Calculated properties

Within r2SCAN+rVV10, UGeSe4 (P2/m) is found to have a NN U–Se separation of 2.62 Å and a NN Ge–Se separation of 2.76 Å.
monoclinic Cs3GeS3 (C2/m) was studied in r2SCAN+rVV10, where its NN Ge–S separation equals 2.24 Å and its NN Cs–S separation equals 3.44 Å.
monoclinic Pb2V5O12 (P2/c) was studied in r2SCAN+U, where its NN V–O separation equals 1.61 Å and its NN Pb–O separation equals 2.45 Å.
Within r²SCAN, orthorhombic Fe13Ir3 (Amm2) is found to have a Fe–Fe nearest-neighbor distance of 2.46 Å and a NN Fe–Ir separation of 2.50 Å.
Cs2BeHfSe4 (Fddd) was studied in r2SCAN+rVV10, where its NN Be–Se separation equals 2.31 Å, its NN Hf–Se separation equals 2.48 Å and its NN Cs–Se separation equals 3.63 Å.
Within r2SCAN+U, monoclinic K3Np(PO4)2 (P2_1/m) is found to have a NN P–O separation of 1.52 Å, a NN Np–O separation of 2.37 Å and a NN K–O separation of 2.67 Å.
Within r²SCAN, trigonal Ni2ZnGa2 (P-3m1) is found to have a NN Ni–Ga separation of 2.41 Å and a NN Ni–Zn separation of 2.42 Å.
Within r²SCAN, trigonal Ba3CrPu2O9 (P-3m1) is found to have a NN Cr–O separation of 2.02 Å, a NN Pu–O separation of 2.15 Å and a NN Ba–O separation of 2.93 Å.
Within r²SCAN, Mg6ZrBi (Amm2) is found to have a Mg–Mg nearest-neighbor distance of 3.00 Å, a NN Mg–Bi separation of 3.05 Å and a NN Mg–Zr separation of 3.05 Å.
Within r²SCAN, monoclinic Sr8CuIn2 (C2/m) is found to have a NN Sr–Cu separation of 3.36 Å and a NN Sr–In separation of 3.39 Å.
hexagonal Lu5Rh3 (P6_3/mcm) was studied in r²SCAN, where its NN Lu–Rh separation equals 2.82 Å.
Ba2CuHfSe5 (Cmc21) was studied in r2SCAN+rVV10, where its NN Cu–Se separation equals 2.36 Å, its NN Hf–Se separation equals 2.62 Å and its NN Ba–Se separation equals 3.15 Å.
Within r²SCAN, YRuGa2 (Pnma) is found to have a NN Ru–Ga separation of 2.51 Å and a NN Y–Ru separation of 2.83 Å.
CaCu6Ga12 (R-3m) was studied in r²SCAN, where its NN Cu–Ga separation equals 2.45 Å and its NN Ca–Ga separation equals 3.13 Å.
Within r²SCAN, Pt5Zn2Al (Pbam) is found to have a NN Pt–Al separation of 2.54 Å and a NN Pt–Zn separation of 2.64 Å.
tetragonal Ce4PuO10 (I4/mmm) was studied in r²SCAN, where its NN Pu–O separation equals 2.34 Å and its NN Ce–O separation equals 2.35 Å.
triclinic Cs8CmO6 (P-1) was studied in r2SCAN+rVV10, where its shortest Cm–O bond length equals 2.13 Å and its NN Cs–O separation equals 2.60 Å.
Within r²SCAN, triclinic Sr4PdIr2O9 (P1) is found to have a NN Ir–O separation of 1.93 Å, a NN Pd–O separation of 2.03 Å and a NN Sr–O separation of 2.41 Å.
Within r2SCAN+rVV10, monoclinic C18H28N2O9 (C2) is found to have a NN H–O separation of 0.97 Å, a NN H–N separation of 1.03 Å, a NN C–H separation of 1.08 Å, a NN C–O separation of 1.25 Å and a C–C nearest-neighbor distance of 1.39 Å.
Pt2Zn13 (P-1) was studied in r²SCAN, where its Zn–Zn nearest-neighbor distance equals 2.53 Å and its NN Pt–Zn separation equals 2.56 Å.
orthorhombic Ba2Au3Sn (Imm2) was studied in r²SCAN, where its NN Au–Sn separation equals 2.66 Å, its Au–Au nearest-neighbor distance equals 2.78 Å and its NN Ba–Au separation equals 3.52 Å.
Within r2SCAN+rVV10, rhombohedral GeSbTe3 (R3m) is found to have a NN Ge–Te separation of 2.80 Å and a NN Sb–Te separation of 2.99 Å.
tetragonal Hf2FeIr2CuGa2 (P-4m2) was studied in r²SCAN, where its NN Fe–Ga separation equals 2.68 Å, its NN Ir–Ga separation equals 2.68 Å, its NN Hf–Fe separation equals 2.69 Å, its NN Hf–Ir separation equals 2.69 Å and its NN Hf–Cu separation equals 2.71 Å.
Within r²SCAN, orthorhombic BaCu2CoSe4 (Ama2) is found to have a NN Co–Se separation of 2.32 Å, a NN Cu–Se separation of 2.38 Å and a NN Ba–Se separation of 3.32 Å.
monoclinic Li2CaAt4 (C2/m) was studied in r2SCAN+rVV10, where its NN Li–At separation equals 2.92 Å and its NN Ca–At separation equals 3.19 Å.
monoclinic La2Pt6P (C2/m) was studied in r²SCAN, where its NN Pt–P separation equals 2.41 Å and its NN La–Pt separation equals 2.97 Å.
Within r²SCAN, cubic ZnMnCr4Se8 (F-43m) is found to have a NN Zn–Se separation of 2.47 Å, a NN Mn–Se separation of 2.49 Å and a NN Cr–Se separation of 2.54 Å.
Within r2SCAN+rVV10, triclinic C16H19NO (P-1) is found to have a NN H–N separation of 1.02 Å, a NN C–H separation of 1.08 Å, a NN C–O separation of 1.24 Å and a C–C nearest-neighbor distance of 1.35 Å.
Ru-1212 (Sr2GdCu2RuO8) (P4/mmm) was studied in r²SCAN, where its NN Ru–O separation equals 1.92 Å, its NN Cu–O separation equals 1.93 Å, its NN Gd–O separation equals 2.43 Å and its NN Sr–O separation equals 2.74 Å.
Within r²SCAN, orthorhombic YScZn10 (Pmmm) is found to have a Zn–Zn nearest-neighbor distance of 2.51 Å, a NN Sc–Zn separation of 2.93 Å and a NN Y–Zn separation of 3.04 Å.
tetragonal LiMgRhF6 (P4_2nm) was studied in r²SCAN, where its NN Mg–F separation equals 1.98 Å, its NN Rh–F separation equals 1.98 Å and its NN Li–F separation equals 2.00 Å.
Within r²SCAN, tetragonal Ta2MoGa (P4/mmm) is found to have a NN Ta–Mo separation of 2.78 Å and a NN Ta–Ga separation of 2.79 Å.